1. non-crystalline In0.4O0.6, interstitial N atom (N(i)), mean of the individual site values: r2SCAN meta-GGA (remark: the same calculation in HSE06 failed its lab check; a learned potential made the glass) (3−/−) level relative to the valence band maximum 1.78 eV